## CeTlS2 (R-3m, #166)
r2SCAN+rVV10 results
mean atoms-in-molecules (AIM) basin volume for Tl: 31.0 Å3
mean atoms-in-molecules (AIM) basin volume for Ce: 20.5 Å3
mean atoms-in-molecules (AIM) basin volume for S: 30.5 Å3

## SnZn3Sc4 (R-3m, #166)
r2SCAN results
reflectivity (450 nm): 46 %
reflectivity (550 nm): 50 %
reflectivity (633 nm): 53 %
reflectivity (650 nm): 55 %

## hexagonal Gd2O3 (P-3m1)
r2SCAN results
remark: doubtful: it includes the strain energy of another functional's geometry
heat of formation: -3.73 eV per atom
measured: Gd2O3 (Ia-3): formation enthalpy = -1819.6 kJ/mol (298.15 K)

## Sr6N2Te3 (I4/mmm, #139), hole transport
r2SCAN + spin-orbit coupling results
remark: The undoped crystal's own electrons and holes change the coefficient by 10 μV/K or more up to 10¹⁸ per cm³ at 900 K, and the second set's often at heavier doping and lower temperature too. Those values hang on the gap, and on giving electrons and holes the same relaxation time. r2SCAN usually makes a gap too narrow. HSE06 gives these bands a gap of 1.59 eV
thermopower at 300 K for a doping level of 1e+18 cm⁻³: 626 μV/K
thermopower at 300 K for a doping level of 1e+19 cm⁻³: 429 μV/K
thermopower at 300 K for a doping level of 1e+20 cm⁻³: 240 μV/K
thermopower at 300 K for a doping level of 1e+21 cm⁻³: 82 μV/K

## ferroelectric TaLiO3 (R3c, #161)
r2SCAN results
Ta 5d electron count per atom (filled states): 2.3
barycentre of the filled part of the Ta 5d band referenced to the valence band edge Ev: -3.41 eV
O 2p electron count per atom (filled states): 5.0
barycentre of the filled part of the O 2p band referenced to the valence band edge Ev: -1.96 eV

## CrNa3O4 (I-42m, #121)
CHGNet 0.3.0 (machine-learned potential) results
lowest ω_opt(Γ) (< 0 if imaginary): 77.60 cm⁻¹

## kesterite-type SnMgCu2Se4, v_Cu center, crystallographic site 2c, frac. coords. [0, 0.5, 0.25]
HSE06 results
ε(0/-) − Ev: 0.05 eV
Ec − ε(0/-): 0.92 eV

## PbFrCO3F (11-20) (P-6m2, #187), 10.8 Å thick film
PBEsol results
remark: doubtful: the cells may differ in a second way, such as a distortion that only some of them made, so their differences needn't come from the stated change
calculated band gap Eg: 3.33 eV